HfZrCoNi in Amm2 / hybrid DFT (HSE06) / density of states within about 0.2 eV of the Fermi level 0.619 states/eV per atom / mean Fermi velocity 3.521 10⁵ m/s
PdNbTaSe6 in Cm, on the lattice of TaNbPdS6 / rev-vdW-DF2 / density of states within about 0.2 eV of the Fermi level 0.211 states/eV per atom
bcc yttrium in Im-3m, at 2 GPa / MS2 / density of states within about 0.2 eV of the Fermi level 2.418 states/eV per atom / mean Fermi velocity 2.788 10⁵ m/s
Al2CuNi3 in P3m1 / hybrid DFT (HSE06) / density of states within about 0.2 eV of the Fermi level 0.404 states/eV per atom